DFT results

SnGe in P63mc
functional: PET-OMAD-S (machine-learned potential)
relative energy vs. the Amm2 polymorph: -76.98 meV per atom